DFT results

[HSE] rhombohedral V2WC2 [R3m]: unit cell volume (hexagonal axes) = 155.0 Å³, number of formula units Z = 3
[PET-MAD-S 1.6 (machine-learned potential)] monoclinic Ge3SnSi2N8 [Pm]: conventional cell volume = 172.6 Å³, number of formula units Z = 1
[GGA-PBEsol] hexagonal AlB2 [P6/mmm]: volume of the unit cell = 25.41 Å³, number of formula units Z = 1
[r2SCAN+rVV10] Tl9InTe6 [I4/m]: cell volume V = 1014 Å³, number of atoms in the cell = 32, volume per atom = 31.70 Å³
[SevenNet-0 (machine-learned potential)] cubic Fe7Pd [Im-3m]: unit cell volume = 193.2 Å³, number of formula units Z = 2
[SevenNet-0 (machine-learned potential)] cubic Y4NO3 [Pm-3m]: unit-cell volume = 113.7 Å³, number of formula units Z = 1
[GGA-PBE] W2TeO9 [Cmmm]: cell volume V (Z = 2) = 363.2 Å³, volume per atom = 15.13 Å³
[r²SCAN] tetragonal ordered Ba0.5Sr0.5Te [P4/mmm]: volume of the conventional unit cell = 164.4 Å³, number of atoms in the cell = 4
[GGA-PBE] HfSe2 [P42/nmc]: unit-cell volume = 143.3 Å³, number of atoms in the cell = 6
[r2SCAN+rVV10] monoclinic Cu2Te [C2/m]: unit cell volume (12 atoms) = 224.8 Å³, volume per atom = 18.73 Å³
[SevenNet-l3i5 (machine-learned potential)] orthorhombic KLaTi2O6 [Amm2]: unit cell volume = 246.4 Å³, number of formula units Z = 2, volume per atom = 12.32 Å³
[r2SCAN+SOC] monoclinic HfNbSi2CGe3 [Cm]: conventional cell volume (Z = 2) = 271.1 Å³, volume per atom = 16.94 Å³